Simulation summary

Compound  Space group  Case  Functional  Result  observed
Sn2CdPbSe4  Pmmm, no. 47  +1.12% shear strain between [100] and [010]  SevenNet-0 (machine-learned potential)  energy relative to the unstrained cell 0.141 meV/atom; shear stress 0.149 GPa  -
SnPd2  P63/mmc, no. 194  -  DFT (LDA)  calculated band gap 0.0 eV  SnPd2 (C37, Pnma): band gap 0 eV (a metal, no gap)
ZnMn2C  R3m, no. 160  -  DFT (r2SCAN)  electrons per atom (filled shells, Mn 3d) 5.7; band centre from the Fermi level (filled shells, Mn 3d) -2.75 eV; electrons per atom (filled shells, Zn 3d) 10; band centre from the Fermi level (filled shells, Zn 3d) -7.26 eV; electrons per atom (filled shells, C 2p) 3.4; band centre from the Fermi level (filled shells, C 2p) -5.25 eV  -
ThLi2Cs2O4  C2/m, no. 12  -  MACE-MPA-0 (machine-learned potential)  formation energy -2.4 eV per atom  -